{"compound": "La₂Cu₃Ga₄Al", "space_group": "No. 115", "method": "DFT (r2SCAN)", "cell volume V (Z = 1) [Å³]": 187.2, "volume per atom [Å³]": 18.72}